DFT results

At the DFT-PBEsol level, Cd4SnSiO8 (P2/m) shows a cell volume V of 164.5 Å³ and a number of formula units Z of 1. According to DFT (r2SCAN), B6NP5 (Pmm2) has a cell volume V of 127.8 Å³, a number of atoms in the cell of 12 and a volume per atom of 10.65 Å³.